{"compound": "indium gallium zinc oxide (ZnInGaO4)", "space_group": "R3m, no. 160", "system": "O_i", "method": "r²SCAN with HSE06 band edges", "full width at half maximum of the emission band at 300 K for electron capture at charge +1 [eV]": 0.67}